As₄HgIn₄Se (space group R3m), (112̄0)-oriented surface | RPBE (remark: relaxed again to a volume 9% larger than its try's) | adsorption energy of O by RPBE 1.11 eV | adsorption energy of CO by RPBE -0.06 eV | adsorption energy of O less that of CO by RPBE 1.17 eV
LiO₆Rh₃ (space group I4₁/amd), (001)-oriented surface | RPBE | adsorption energy of O by RPBE 1.92 eV | adsorption energy of Cl by RPBE -0.17 eV | adsorption energy of O less that of Cl by RPBE 2.08 eV
FeGa (space group P4/mmm), (101) surface, slab: large | RPBE | adsorption energy of O by RPBE 0.13 eV
hercynite (iron aluminate), (100)-oriented surface | RPBE | adsorption energy of O by RPBE 0.47 eV | adsorption energy of Cl by RPBE -1.86 eV | adsorption energy of O less that of Cl by RPBE 2.33 eV
FeMn₂Rh₄Sb (space group I4/mmm), (101)-oriented surface | RPBE | adsorption energy of O by RPBE -0.29 eV